Calculated properties

At the DFT-PBEsol level, the (10-11) surface of Ti6CO2 in P-31m shows a specific surface energy of 2.2 J m-2.
According to r²SCAN+U+rVV10, CeVI6 in P-31m has a CBM effective mass of 7.30 m₀.
At the DFT-r2SCAN level, CoSn4 in P3121, no. 152 shows a Co-3d N(E_F) per eV per Co atom of 0.63, a Sn-5s N(E_F) per eV per Sn atom of 0.074 and a Sn-5p N(E_F) per eV per Sn atom of 0.18.
At the r²SCAN+D3(BJ)-ATM level, Ti9O17 in P-1, no. 2 (-1% biaxial strain in the (010) plane) shows a density of states N(E) averaged over approximately E_F ± 0.4 eV of 0.489 states/eV per atom, an E_strain of 2.411 meV/atom and an average in-plane normal stress (+ tensile, − compressive) of -3.879 GPa.
At the DFT-HSE06 level, TmSb in Fm-3m shows an undoped Seebeck coefficient α at 300 K (scattering rate ∝ DOS) of -2 μV/K, an undoped Seebeck coefficient α at 600 K (scattering rate ∝ DOS) of -3 μV/K and an undoped Seebeck coefficient α at 900 K (scattering rate ∝ DOS) of -4 μV/K.
According to DFT-r2SCAN, RuRh3 in P4/mmm, no. 123 has a calculated E_g of 0.0 eV.
According to a learned potential, amorphous Sb24S76 (remark: the network and its density may be an artifact of the potential) has a density of 3.328 g cm⁻³ and a number density of atoms of 37.401 atoms/nm³.
At the DFT-r2SCAN level, Fe2CoZnC in C2/m, no. 12 shows an intraband plasma frequency of 1.50 eV, an rms Fermi velocity ⟨v_F²⟩^(1/2) of 1.72 ×10⁵ m/s, a ρ·λ of 41.4 ×10⁻¹⁶ Ω m², a min. plasma freq. of 1.28 eV, a highest plasma frequency ω_p in any direction of 1.75 eV and a resistivity × MFP along the best axis of 31.1 ×10⁻¹⁶ Ω m².